B$_{3}$Al$_{5}$As$_{3}$P$_{5}$ (No. 160) by DFT (PBEsol) -> unit cell volume (hexagonal axes) 856.0 Å³, number of formula units Z 3
Pb$_{4}$AsI$_{5}$ (No. 12) by PET-MAD-S 1.6+D3(BJ) (machine-learned potential) -> cell volume 772.6 Å³, number of formula units Z 2
InSb$_{4}$Se$_{7}$ (No. 164) by rev-vdW-DF2 -> cell volume V (12 atoms) 320.9 Å³, volume per atom 26.74 Å³
In$_{2}$Ag$_{6}$Au$_{3}$ (No. 12) by MACE-MPA-0 (machine-learned potential) -> volume of the conventional unit cell 410.3 Å³, number of formula units Z 2
moganite (silicon(IV) oxide) by non-SCC DFTB (tight binding) -> unit cell volume 451.8 Å³, number of atoms in the cell 36
gamma-CuBr (F-43m) by MACE-MPA-0 (machine-learned potential) -> cell volume (8 atoms) 189.8 Å³, volume per atom 23.72 Å³
ZnSc2SSe3 (P1) by HSE06 hybrid DFT -> unit cell volume 193.8 Å³, number of atoms in the cell 7
hafnium(IV) oxide (No. 139) by DFT (PBE) -> cell volume (Z = 2) 58.86 Å³
RuNdAsO (No. 129) by r2SCAN meta-GGA (remark: doubtful: the cell isn't fully relaxed) -> unit cell volume 140.9 Å³, number of formula units Z 2
dicobalt germanide (No. 69) by r2SCAN meta-GGA -> cell volume (Z = 8) 293.5 Å³
AlScN$_{2}$ (No. 29) by DFT-LDA -> unit-cell volume 181.4 Å³, number of formula units Z 4
RhLiO$_{2}$ (No. 166) by MACE-MPA-0 (machine-learned potential) -> unit-cell volume (hexagonal axes) 149.0 Å³, number of atoms in the cell 12
Hf$_{4}$B$_{3}$C (No. 221) by r2SCAN-L -> unit cell volume 108.9 Å³, number of atoms in the cell 8
hafnium(IV) carbide (No. 186) by CHGNet 0.3.0 (machine-learned potential) -> volume of the conventional unit cell 115.2 Å³, number of formula units Z 4
rock-salt PbTe (Fm-3m) by r2SCAN meta-GGA -> volume of the unit cell 279.2 Å³, number of atoms in the cell 8, volume per atom 34.90 Å³
orthorhombic silicon(IV) selenide by BLYP (remark: it relaxed far from the starting structure) -> cell volume 1266 Å³, number of atoms in the cell 12, volume per atom 105.5 Å³
iron orthovanadate (No. 109) by r2SCAN meta-GGA -> unit cell volume 238.6 Å³, number of formula units Z 4
SiAs2Se5 (P-1) by r2SCAN+rVV10 -> unit cell volume (Z = 2) 428.3 Å³
CaAuBi (P63/mmc) by PET-OMAD-S (machine-learned potential) -> unit-cell volume (6 atoms) 158.9 Å³, volume per atom 26.48 Å³
CuNiSb$_{2}$ (No. 164) by DFT (PBEsol) -> unit cell volume 71.44 Å³, number of formula units Z 1, volume per atom 17.86 Å³
K2Ag2TiS4 (C2) by MACE-MPA-0 (machine-learned potential) -> conventional cell volume (36 atoms) 989.5 Å³, volume per atom 27.49 Å³
magnesium monosulfide (No. 186) by PET-OMat-S (machine-learned potential) -> volume of the conventional unit cell 277.2 Å³, number of atoms in the cell 12, volume per atom 23.10 Å³
Pb$_{2}$BaC$_{2}$O$_{6}$F$_{2}$ (No. 166) by rev-vdW-DF2 -> volume of the conventional unit cell (hexagonal axes) 543.8 Å³, number of atoms in the cell 39
Sn$_{2}$Tl$_{2}$S$_{5}$ (No. 15) by r2SCAN meta-GGA -> unit cell volume 963.7 Å³, number of formula units Z 4